Simulation summary

DFT-r2SCAN gives Cu2MgSeSiTe3 in Cm a softest optical mode frequency at q = 0 (negative if unstable) of 52.82 cm^-1.

r2SCAN + spin-orbit coupling predicts that electron carriers in AsLaO3 in P21/m has a Seebeck coefficient at 900 K and a carrier concentration of 1e+18 cm⁻³ of -731 μV K⁻¹, a Seebeck coefficient at 900 K and a carrier concentration of 1e+19 cm⁻³ of -533 μV K⁻¹, a Seebeck coefficient at 900 K and a carrier concentration of 1e+20 cm⁻³ of -337 μV K⁻¹ and a Seebeck coefficient at 900 K and a carrier concentration of 1e+21 cm⁻³ of -153 μV K⁻¹.

DFT-r2SCAN gives Al2CuSc in Cmcm (remark: metallic, and in good metals electrons carry most of the heat) a ratio of bulk modulus to shear modulus of 1.51, a longitudinal wave velocity of 6.90 km s⁻¹, a S-wave velocity V_S of 4.09 km s⁻¹, a Debye sound velocity v_D of 4.53 km s⁻¹, a Debye temperature T_D of 532 K and a minimum lattice thermal conductivity of 1.3 W m⁻¹ K⁻¹.

DFT-r2SCAN gives Ca5N2S2 in C2/m a clamped-ion dielectric permittivity ε(∞) of 5.05, a phonon contribution to the static permittivity of 10.0, an index of refraction (n) of 2.25, an optical anisotropy Δn of 0.030, a sub-bandgap reflectance of 0.147 and an α_el of 25.5 Å³ per formula unit.

DFT-r2SCAN gives Hf2Ru3Sb2 in R3m a calculated energy gap of 0.71 eV.

r2SCAN+U gives AlMnO8W2 in P-1 a m_h* (8° from a) of 10 m_e and an effective mass of holes at 9° to the ac-plane normal of 20 m_e.

DFT-HSE06 gives diffusion of calcium-site cadmium via calcium vacancies in fluorite-type CaF2 (q=-2) a migration barrier in all three dimensions of 2.05 eV and an energy of the highest-lying transition state in which the impurity atom moves of 1.77 eV.

DFT-r2SCAN predicts that neutral phosphorus on the aluminum site (PAl) (site 4 of 4) in Al4Ga2N5P in P3m1 (36-site supercell) has a mean density of states in a window of roughly ±0.4 eV centred on E_F of 0.051 states/eV per atom.

r2SCAN+rVV10 gives Sr2As in Pnnm an average net Bader charge per Sr atom of 1.15 e and an average net Bader charge per As atom of -2.30 e.

r2SCAN + spin-orbit coupling gives O6RaSnSrZr in F-43m a SO split-off energy of 0.018 eV, a valence-band spin splitting of 0.00 meV and an energy separation of the spin-split conduction bands of 0.00 meV.

r2SCAN+rVV10 with HSE06 band edges gives a vacancy on the hydrogen sublattice (VH) in C6H5Cl2NaO4S in P21/c (site multiplicity 4, Wyckoff letter e, coordinates 0.26 0.67 0.75) a (-1/0) thermodynamic transition level above the valence band edge of 3.22 eV and a (-1/0) thermodynamic transition level below the conduction band edge of 1.58 eV.

HSE06+BSE gives SrN6 in P21/m (+1.5% uniaxial strain along [100], other dimensions held) a binding energy of the first direct exciton of 2.529 eV, a reflectivity at 589 nm of 8.359 % and a real part of the complex refractive index at 589 nm of 1.813.

r2SCAN with HSE06 band edges gives calcium-site lithium (LiCa) in Ca2O4Zr in Pbam (at the allowed chemical potentials that minimize its formation energy) (remark: further charges may be stable) a formation energy with the Fermi level at midgap of 0.19 eV.

DFT-r2SCAN gives LaGdN2 in R-3m an energy offset ΔE to the next same-spin valence band of 0.00 eV.

DFT-PBEsol predicts that Mg2Mn2S3Se in C2/m has a lattice parameter a of 6.338 Å, a lattice parameter b of 3.661 Å, a c of 12.17 Å, a density ρ of 3.985 g cm⁻³, a mean nearest-neighbour distance of 2.557 Å and a conventional unit-cell parameter β of 100.0 °.

DFT-PBEsol gives stannite-type CdCu2SiTe4 (+1.2% biaxial strain parallel to (110)) a calculated E_g^dir of 0.277 eV.

DFT-r2SCAN gives Nb2Pd3Pt in Pmm2 (-0.75% biaxial strain parallel to (100)) a distance from Pt to its farthest first-shell neighbor of 2.846 Å and an ε_⊥ (normal to the (100) plane) of 0.753 %.

DFT-r2SCAN predicts that In deposited on Si(111) has an interfacial energy γ of 0.419 J/m2.

DFT-r2SCAN gives AlLaPd2 in P63/mmc an ω_p of 4.78 eV, an RMS Fermi velocity of 5.95 ×10⁵ m/s, a bulk resistivity × electron mean free path of 13.5 ×10⁻¹⁶ Ω m², a min. plasma freq. of 3.59 eV, a ħω_p (max) of 5.28 eV and a resistivity–mean free path product along the best axis of 11.7 ×10⁻¹⁶ Ω m².

HISS predicts that AlAs3In3P in R3m has a softest optical mode frequency at q = 0 (negative if unstable) of 42.57 cm^-1.

r2SCAN+rVV10 gives the IrSbSe4 (100) surface in C2/m (Se termination above Se and IrSb, from the bulk band edges) a surface IP of 5.49 eV.

PBEsol+U predicts that orthorhombic GdO3Ti (remark: without LO-TO splitting) has a highest Γ-point phonon frequency of 651 cm^-1.

DFT-r2SCAN gives BaO5Se2 in P21/c a frequency of the highest phonon mode of 875 cm^-1, an average phonon frequency of 322 cm^-1, a T_D derived from the average phonon frequency of 617 K, a largest gap in the vibrational density of states (VDOS) of 174 cm^-1, a zero-point vibrational energy (ZPVE) of 59.9 meV per atom and a heat capacity per unit mass at constant volume and 298 K of 0.419 J/(g K).

DFT-r2SCAN predicts that AsGaInN in Pmn21 has a softest optical mode frequency at q = 0 (negative if unstable) of 76.17 cm^-1.